Simulation summary

PBEsol0 predicts that KRhTe₂ in R3̄m, rhombohedral has a cell volume V (hexagonal axes) of 324.4 Å³ and a number of formula units Z of 3.
r2SCAN gives CaNb3O6 in P-62m a conventional cell volume (10 atoms) of 134.8 Å³.
PBEsol predicts that CoMo₂Ru₅ in P4/mmm, tetragonal has a volume of the unit cell (8 atoms) of 107.1 Å³.
r2SCAN+U gives F₆FePdRb in F4̄3m, cubic a cell volume of 555.5 Å³ and a number of formula units Z of 4.
BEEF-vdW gives CuNi₃O in Pm3̄m, cubic a unit cell volume of 55.63 Å³ and a number of formula units Z of 1.
SCAN predicts that KMg₄Sr in F4̄3m, cubic has a unit cell volume of 773.7 Å³ and a number of atoms in the cell of 24.
r2SCAN predicts that HfNb₁₁ in Cmmm, orthorhombic has a cell volume of 440.2 Å³ and a number of formula units Z of 2.
PET-MAD-S 1.6 (machine-learned potential) gives CuLi₅ in Amm2, orthorhombic a volume of the unit cell (12 atoms) of 199.8 Å³.
LDA gives ω-Ti a volume of the conventional unit cell of 47.40 Å³ and a number of atoms in the cell of 3.
PBEsol gives C₂PSV₄ in P6̄m2, hexagonal a unit cell volume of 86.65 Å³ and a number of atoms in the cell of 8.
SevenNet-0 (machine-learned potential) gives V2NbFe in Fm-3m a volume of the unit cell of 216.5 Å³, a number of formula units Z of 4 and a volume per atom of 13.53 Å³.
r2SCAN+D4 predicts that H₂LiO₄P in Pc, monoclinic has a conventional cell volume (16 atoms) of 149.8 Å³.
HSE06 gives Rh₃W in P6₃/mmc, hexagonal a unit cell volume of 110.6 Å³ and a number of atoms in the cell of 8.
r2SCAN predicts that Cu₂GeMgS₂Te₂ in C2, monoclinic has a cell volume V (16 atoms) of 375.2 Å³.
r2SCAN+rVV10 predicts that Na₄S₄Si in P4̄2₁c, tetragonal has a unit cell volume (18 atoms) of 388.4 Å³.
r2SCAN predicts that HgGe2Si20P6H6 in R-3 has a unit cell volume (hexagonal axes, 105 atoms) of 2325 Å³ and a volume per atom of 22.14 Å³.
PBE gives HfSi₈Ti₂Zr in C222, orthorhombic a cell volume (24 atoms) of 369.0 Å³ and a volume per atom of 15.37 Å³.
r2SCAN+rVV10 gives In2SnTa2O6 in R-3 a volume of the conventional unit cell (hexagonal axes, Z = 3) of 527.0 Å³.
PET-OMAD-S (machine-learned potential) predicts that InAl3N2As2 in Cmm2 (remark: doubtful: it relaxed to a cell whose proportions differ from the given one's by over 8%) has a unit cell volume of 270.5 Å³, a number of formula units Z of 2 and a volume per atom of 16.91 Å³.
PBEsol gives InRh₂Ti₂ in P4/mbm, tetragonal a unit-cell volume (Z = 2) of 159.4 Å³.
r2SCAN+U gives Cu₆Mn₉O₂₀ in Cm, monoclinic a unit cell volume (140 atoms) of 1470 Å³.
AM05 gives InBPSb in P3m1 a unit cell volume (Z = 1) of 85.98 Å³ and a volume per atom of 21.50 Å³.
PBE predicts that EuInPt₂ in Pnma, orthorhombic has a cell volume of 360.3 Å³, a number of formula units Z of 4 and a volume per atom of 22.52 Å³.
r2SCAN+rVV10 gives RbLiPaSe3 in Cmcm a cell volume V (Z = 4) of 686.2 Å³.
HSE06 predicts that AuBa₂FO₂ in R3̄m, rhombohedral has a unit-cell volume (hexagonal axes) of 409.2 Å³ and a number of atoms in the cell of 18.
PBE gives NaLaTi2O6 in I-42m a unit-cell volume (Z = 2) of 235.6 Å³.
r2SCAN gives Cs2Pd3Se4 in Fmmm a unit-cell volume (36 atoms) of 1066 Å³.
r2SCAN+D3(BJ) gives NbSn3S8 in P-3m1 a conventional cell volume (Z = 1) of 270.9 Å³.
r2SCAN gives AuCu₈ in I4/mmm, tetragonal a cell volume of 218.9 Å³ and a number of atoms in the cell of 18.
r2SCAN predicts that Ga₃RuY₁₀ in P6₃/mmc, hexagonal has a cell volume of 756.0 Å³ and a number of atoms in the cell of 28.
WC predicts that FeSn₄ in P4/mcc, tetragonal has a unit cell volume of 223.1 Å³, a number of formula units Z of 2 and a volume per atom of 22.31 Å³.
r2SCAN predicts that Ir₃Mn in C2/m, monoclinic has a unit cell volume of 112.2 Å³ and a number of formula units Z of 2.